With r2SCAN+rVV10, we obtain for triclinic PtSeBr2 [P-1] a NN Pt–Se separation of 2.39 Å, a NN Se–Br separation of 2.43 Å and a NN Pt–Br separation of 2.51 Å.
Calculations on orthorhombic C4H7NO5 [P2_12_12_1] with r2SCAN+rVV10 yield a NN H–O separation of 0.98 Å, a NN H–N separation of 1.01 Å, a NN C–H separation of 1.10 Å and a NN C–O separation of 1.22 Å.